Computed values

Sc$_{8}$C$_{3}$O (space group R-3m) was studied in r²SCAN, where its interband ε2 (3 eV) equals 7.4 and its interband ε2 (5 eV) equals 7.0.

BaMgPd2Ga2 (space group P-3m1) was studied in r²SCAN, where its interband ε2 (0.5 eV) equals 23, its interband ε2 (0.75 eV) equals 27, its interband ε2 (1 eV) equals 30, its interband ε2 (1.25 eV) equals 20, its interband ε2 (1.5 eV) equals 15 and its interband ε2 (2 eV) equals 16.